With r²SCAN, we obtain for ScMgIr in P-62m a nearest neighbours (Mg–Ir) of 2.61 Å and a nearest neighbours (Sc–Ir) of 2.85 Å.

Calculations on Na5OsO6 in C2/m with r²SCAN yield a nearest neighbours (Os–O) of 1.85 Å and a nearest neighbours (Na–O) of 2.27 Å.

With r²SCAN, we obtain for FrMn5Se8 in C2/m a nearest neighbours (Mn–Se) of 2.51 Å and a nearest neighbours (Fr–Se) of 3.70 Å.

With r²SCAN, we obtain for RhIr4Al5 in P4/mmm a nearest neighbours (Rh–Al) of 2.57 Å and a nearest neighbours (Ir–Al) of 2.59 Å.

Calculations on Ca2Pd7InP3 in I-4m2 with r²SCAN yield a nearest neighbours (Pd–P) of 2.31 Å, a nearest neighbours (Pd–In) of 2.84 Å, a nearest neighbours (Pd–Pd) of 2.84 Å and a nearest neighbours (Ca–P) of 3.03 Å.

Calculations on GdPt2Si2 in P4/nmm with r²SCAN yield a nearest neighbours (Pt–Si) of 2.40 Å and a nearest neighbours (Gd–Si) of 3.20 Å.

With r²SCAN, we obtain for Au10Zn6Ga in P-31m a nearest neighbours (Au–Zn) of 2.64 Å, a nearest neighbours (Au–Ga) of 2.67 Å and a nearest neighbours (Au–Au) of 2.74 Å.

Calculations on C18H38N4O7 in C2 with r2SCAN+rVV10 yield a nearest neighbours (H–O) of 0.99 Å, a nearest neighbours (H–N) of 1.02 Å, a nearest neighbours (C–H) of 1.09 Å and a nearest neighbours (C–O) of 1.23 Å.